Computed values

Formula & Symmetry & Functional & Result \\
\hline
BaRh2Sn & Pmmn & r2SCAN meta-GGA & zz component of the Ba electric-field-gradient tensor in its principal axis system -11.8 ×10²¹ V/m²; asymmetry parameter η of the Ba EFG tensor 0.44; unsigned quadrupole coupling constant (QCC) of Ba 67.3 MHz; position of the highest-frequency peak in the barium NQR spectrum 34.7 MHz; zz component of the Rh electric-field-gradient tensor in its principal axis system 3.83 ×10²¹ V/m²; asymmetry parameter η of the Rh EFG tensor 0.53 \\
SrCa2AgN (strontium calcium silver nitride) & P4/mmm & r2SCAN+rVV10 & zz component of the Sr electric-field-gradient tensor in its principal axis system -18.6 ×10²¹ V/m²; asymmetry parameter η of the Sr EFG tensor 0.00; unsigned quadrupole coupling constant (QCC) of Sr 137 MHz; position of the highest-frequency peak in the strontium NQR spectrum 22.9 MHz; zz component of the Ca electric-field-gradient tensor in its principal axis system -10.7 ×10²¹ V/m²; asymmetry parameter η of the Ca EFG tensor 0.11 \\
LaIn3S6 (lanthanum indium sulfide) & P21/m & r2SCAN meta-GGA & zz component of the La electric-field-gradient tensor in its principal axis system 4.79 ×10²¹ V/m²; asymmetry parameter η of the La EFG tensor 0.50; unsigned quadrupole coupling constant (QCC) of La 23.9 MHz; position of the highest-frequency peak in the lanthanum NQR spectrum 4.99 MHz \\
Na3CuSe2 (sodium copper selenide) & R-3c & r2SCAN+rVV10 & zz component of the Na electric-field-gradient tensor in its principal axis system 0.67 ×10²¹ V/m²; asymmetry parameter η of the Na EFG tensor 0.00; unsigned quadrupole coupling constant (QCC) of Na 1.69 MHz; position of the highest-frequency peak in the sodium NQR spectrum 0.844 MHz; zz component of the Cu electric-field-gradient tensor in its principal axis system -9.93 ×10²¹ V/m²; asymmetry parameter η of the Cu EFG tensor 0.00 \\